Calculations on cubic CuLiSb [F-43m] with r²SCAN yield a magnetic moment per formula unit of 0.00 μB. With r2SCAN+rVV10, we obtain for monoclinic Y$_4$PoTe$_5$ [Cm] a total magnetic moment of 0.00 μB/formula unit. With r²SCAN, we obtain for rhombohedral Sr$_7$ZrB$_6$O$_{18}$ [R-3] a magnetic moment per formula unit of 0.00 μB. Calculations on orthorhombic MoCrHf$_2$N$_2$ [Amm2] with r²SCAN (remark: doubtful: the run may have ended in a false, metastable or unconverged electronic or spin state; another spin order may be lower) yield a total spin moment of 2.76 μB/formula unit. With GGA-PBEsol, we obtain for rhombohedral AlGa$_4$Cu$_3$V$_{12}$N$_4$ [R3] a magnetic moment per formula unit of 0.00 μB. With GGA-PBE, we obtain for tetragonal GaIr$_2$CeSi [P4/nmm] a magnetic moment of 0.00 μB per formula unit. With r²SCAN, we obtain for tetragonal In$_2$Pd$_6$B [I4/mmm] a total magnetization per formula unit of 0.00 μ_B. With r²SCAN, we obtain for antifluorite Rb$_2$Te [Fm-3m] a magnetic moment of 0.00 μB per formula unit. With r²SCAN, we obtain for MgSc2ZrO6 [Ibca] a magnetic moment of 0.00 μB/formula unit. Calculations on rhombohedral TiCsS$_2$ [R3m] with GGA-PBEsol yield a total spin moment per formula unit of 0.26 μB. Calculations on rhombohedral Ti$_2$Lu$_2$Ba$_4$O$_{11}$ [R-3m] with HSE yield a magnetic moment of 0.00 μB per formula unit. Calculations on rhombohedral Tl$_2$Rh$_3$S$_2$ [R-3m] with r2SCAN+rVV10 yield a total spin moment of 0.00 μB per formula unit.